The (110) surface of Mg3CdSe4 [P-43m] (ending in Mg2Se2 over MgCdSe2, from the bulk band edges) was studied in HSE, where its VBM depth below vacuum equals 6.70 eV.
Cs₃LaHo₂Se₆ [C2/m, #12] was studied in r²SCAN+rVV10, where its effective electron mass in the b direction equals 0.47 mₑ, its electron effective mass me* at 5° from a equals 0.48 mₑ and its electron effective mass me* at 5° from the (001) normal equals 0.58 mₑ.
Within r²SCAN+U, Fe₂Mo₂O₇(SeO₃)₂·H₂O [C2/c, #15] is found to have an EFG tensor eigenvalue Vzz for H of 3.45 ×10²¹ V/m², an EFG asymmetry parameter η at the H site of 0.10, a modulus of the hydrogen nuclear quadrupole coupling e²Qq/h of 0.239 MHz, a highest H NQR frequency of 0.185 MHz, an EFG tensor eigenvalue Vzz for Se of -35.1 ×10²¹ V/m² and an EFG asymmetry parameter η at the Se site of 0.06.
S substituting for Br (next to 6 K) in CsK2Br3 [P-3m1] (1 in 12) was studied in vdW-DF-cx (remark: doubtful: it includes the strain energy of another functional's geometry), where its substitutional energy equals 3.17 eV.
Bi₃TeO₇ [C222₁, #20] was studied in HSE, where its theoretical bandgap equals 0.00 eV.
Within r²SCAN+rVV10, Na₂Pb₂O₃ [C2/m, #12] is found to have a mean atomic volume of 17.5 Å³/atom.
Within r²SCAN, TiRhSi [P21/m] is found to have an electronic DOS at the Fermi energy of 0.59 per eV per atom.
La₅CeTh₉ [P3m1, #156] was studied in r²SCAN+rVV10, where its theoretical bandgap equals 0.00 eV.
KBiSn2F8 [P2/m] was studied in r²SCAN+rVV10, where its mean atomic volume equals 16.2 Å³/atom.
Ba₃Pd₂PaO₉ [P3̄m1, #164] was studied in r²SCAN, where its mean atomic volume equals 14.5 Å³/atom.
Within r²SCAN, Fe₃Al₂Si₄ [Cmcm, #63] (300 K) is found to have a phonon thermal conductivity along the a axis of 9.5 W m⁻¹ K⁻¹, a κ_lat (b axis) of 6.7 W m⁻¹ K⁻¹ and a κL,c of 8.3 W m⁻¹ K⁻¹.
Within r²SCAN+U, Ba₂Cu₂VF₁₂ [P1̄, #2] is found to have a ratio of bulk modulus to shear modulus of 2.44, a longitudinal sound velocity vL of 4.18 km/s, a sound velocity vT (shear mode) of 2.15 km/s, an average acoustic velocity of 2.41 km/s, a Debye temperature of 301 K and a minimal lattice thermal conductivity (k_min) of 0.83 W m⁻¹ K⁻¹.
Within r²SCAN+rVV10, Mg2SiSe4 [I-42m] (at 300 K) is found to have an a-axis κph within one 100 nm crystallite of 2.5 W m⁻¹ K⁻¹, a phonon thermal conductivity in the b direction inside one 100 nm grain of 2.5 W m⁻¹ K⁻¹ and an intragranular κ_lat along the c axis (grain size 100 nm) of 3.4 W m⁻¹ K⁻¹.
Within HSE, UFe4Al8 [I4/mmm] (remark: doubtful: it includes the strain energy of another functional's geometry) is found to have a ΔHf of -0.25 eV per atom.
AmSi2O2N2 [P1] was studied in r²SCAN, where its ΔHf equals -2.18 eV per atom.
YbSnI₄ [P2/m, #10] was studied in r²SCAN+rVV10, where its effective electron mass in the b direction equals 0.31 mₑ, its electron effective mass along the c axis equals 0.63 mₑ and its me* (⊥ bc) equals 7.3 mₑ.
Within r²SCAN+rVV10, amorphous Ta56Ti44 oxide (remark: a learned potential made the glass; this method failed its lab check; its conductivities tend to be low) is found to have an AF thermal conductivity at 300 K of 0.779 W m⁻¹ K⁻¹ and a thermal diffusivity a (T = 300 K) of 0.329 mm²/s.
BaNi₂Ge₂ [Cmcm, #63] was studied in r²SCAN, where its mean atomic volume equals 20.5 Å³/atom.
Within r²SCAN, TaSi₂/Si(110), with segregated Ge is found to have an interfacial energy per unit area (γ_int) of 1.58 J/m².
Hg2VO3(AsO4) [Cm] was studied in r²SCAN, where its energy offset between the first and second valence bands equals 0.62 eV.
Hf₃Mn₇Fe₂ [R3̄m, #166] was studied in r²SCAN, where its net magnetization equals 0.00 μ_B/atom.
non-crystalline 63.9SiO₂·23.1B₂O₃·12.9P₂O₅ was studied in r²SCAN+rVV10 (remark: a learned potential made the glass; this method failed its lab check; its conductivities tend to be low), where its Allen-Feldman thermal conductivity at 600 K equals 0.907 W m⁻¹ K⁻¹.
Tl₂WF₆ [P2₁/c, #14] was studied in r²SCAN+U, where its nearest-neighbour bond length d(W–F) equals 1.95 Å and its nearest-neighbour bond length d(Tl–F) equals 2.74 Å.
Rb₂Mg₃CdF₁₂ [R3̄m, #166] was studied in r²SCAN, where its distance to the convex hull equals 80 meV atom⁻¹, its cohesive energy of the solid equals 3.96 eV per atom and its mass density equals 3.47 g/cc.